formula  space group  case  method  remark  result
LaAc₅P₆  C2/m, no. 12  -  r2SCAN+rVV10 shifted to the HSE06 gap  -  calculated absorption onset relative to the band gap 0.20 eV; direct absorption onset at α = 10 μm⁻¹ 0.92 eV; optical absorption coefficient for vertical transitions at a wavelength of 589 nm 22 per μm; η_max of an ideal 0.5 μm thick solar cell (direct transitions only) 12.2 %
BaYSi₄N₇  P6₃mc, no. 186  -  DFT-r2SCAN  -  maximum Pockels coefficient r_max 1.34 pm/V; max. electro-optic FOM (n³r) 14.4 pm/V; maximum electro-optic figure of merit n³r/ε (ε along the field) 1.22 pm/V
FeCo₂Pt  -  thin film exposing the (100) face, thickness: approx. 7 Å  DFT-HSE06  -  density of states N(E) averaged over approximately EF ± 0.2 eV 0.286 states/eV per atom; spin polarisation of the electronic states near the Fermi level -26.15 %; maximum local spin moment 3.476 μ_B
Y₂PtZn₅  Cmcm, no. 63  -  DFT-r2SCAN  -  average Bader volume per Y atom 15.8 Å3; average Bader volume per Pt atom 29.6 Å3; average Bader volume per Zn atom 17.2 Å3
Ba₂LaMg₉  R-3m, no. 166  -  DFT-r2SCAN  -  plasma energy ħω_p 3.06 eV; square root of the mean-square Fermi velocity 3.58 ×10⁵ m/s; bulk resistivity × electron mean free path 20.3 ×10⁻¹⁶ Ω m²; smallest principal plasma frequency 2.92 eV; ħω_p (max) 3.12 eV; ρ0λ along the best axis 19.3 ×10⁻¹⁶ Ω m²
Nb₄Mn₅Al  P4/mmm, no. 123  -  DFT-r2SCAN  -  electric field gradient (EFG) Vzz at aluminum nuclei -0.67 ×10²¹ V/m²; ηQ(Al) 0.00; magnitude of e²qQ/h at the Al site 2.38 MHz; max. NQR freq. (Al) 0.714 MHz
Ag₂RhF₈  C2/m, no. 12  -  DFT-r2SCAN  -  Néel temperature TN 51 K; mean-field critical temperature 111 K; Curie-Weiss temperature θCW 43 K; spin wave (SW) bandwidth WSW 100 meV; highest magnon speed 14 km s⁻¹; slowest spin-wave velocity vsw 4.0 km s⁻¹
CaLaNS  R3m, no. 160  -  DFT-r2SCAN  -  me* in the ab plane 0.66 m₀; electron effective mass along c 0.59 m₀
Sc₆S₅  C2/m, no. 12  -  DFT-r2SCAN  -  calculated VBM–CBM gap 0.00 eV
glassy hafnium-silicon-oxygen (16.7 at.% Hf, 16.7 at.% Si and 66.7 at.% O)  -  C_{Si} center, arithmetic mean over sites  DFT-HSE06  this method missed its lab check; a learned potential made the glass; only 1 of 6 sites gave a value  +1 → 0 charge transition level above the valence band top, atoms fixed in the relaxed structure of charge state +1 3.36 eV; vertical charge transition level below the CBM, charge +1 to 0 2.52 eV; -1 → -2 charge transition level above the valence band top, atoms fixed in the relaxed structure of charge state -1 5.70 eV; vertical charge transition level below the CBM, charge -1 to -2 0.23 eV
Ti₃Nb₃Ge₂Si  P-62m, no. 189  -  DFT-r2SCAN  -  occupation n_3d per Ti atom 2.9; occupied Ti 3d band center relative to the Fermi level -2.12 eV; occupation n_4d per Nb atom 4.4; occupied Nb 4d band center relative to the Fermi level -2.34 eV; occupation n_4s per Ge atom 1.3; occupied Ge 4s band center relative to the Fermi level -9.69 eV
Sc₅Rh₄Si₆  Immm, no. 71  -  DFT-r2SCAN  -  electric field gradient (EFG) Vzz at rhodium nuclei -4.99 ×10²¹ V/m²; ηQ(Rh) 0.87
Sr₂TcO₄  I4/mmm, no. 139  -  DFT-r2SCAN  -  E_hull 0.0 meV per atom; atomisation energy per atom 5.65 eV/atom; mass per unit volume 5.73 g/cm³
Na₂SeI₆  R-3, no. 148  -  r2SCAN+rVV10  -  V/N 36.1 Å3/atom
VMoIrPt  Pmmm, no. 47  -  DFT-r2SCAN  -  occupation n_5d per Pt atom 8.8; occupied Pt 5d band center relative to the Fermi level -4.51 eV
BeSnSb₂  I-42d, no. 122  -  vdW-DF3-opt1  -  V/N 27.5 Å3/atom
tetragonal strontium hafnium oxide  I4/mcm, no. 140  F_{O} center, Wyckoff site 8h, x = 0.2, y = 0.7, z = 0, growth conditions giving the lowest defect formation energy  r2SCAN with HSE06 band edges  further charges may be stable; The perfect crystal gains by a distortion that a defect or a carrier set off in another calculation, so it is probably unstable at 0 K, and these numbers are for the undistorted form  defect formation energy E^f for a mid-gap Fermi level -1.10 eV
Na2MoO3(SeO3)  P213  -  DFT-r2SCAN  -  average self-force constant of Na 42 N/m; average self-force constant of Mo 826 N/m; average self-force constant of Se 549 N/m; average self-force constant of O 251 N/m
La₃V₂N₆(001) surface  I4/mmm, no. 139  top layer N, then La  DFT-r2SCAN  -  surface energy γ 0.79 J m⁻²
Cu₃ZnF₈  Cm, no. 8  Ag_{Cu} center (site 2 of 3), substitution level 1/9  DFT-HSE06  doubtful: the cells may be in different spin or electronic states, so their differences needn't come from the stated change  net μ_spin per cell 7 μ_B
Pr₂ZrS₅  Pnma, no. 62  -  DFT-r2SCAN  4f levels left out  E_hull 0.0 meV per atom; mass per unit volume 5.05 g/cm³
EuLu₂F₈  C2/m, no. 12  -  DFT-r2SCAN  -  magnetisation μ0M 0.58 T
HgCd2Te3  Cmc21  Mn on Cd's site  r2SCAN+rVV10 with HSE06 band edges  -  number of unpaired electrons per defect of charge 0 5
ordered YTa₀.₅Nb₀.₅O₄  P2, no. 3  -  DFT-PBEsol  -  ΔHf -3.34 eV/atom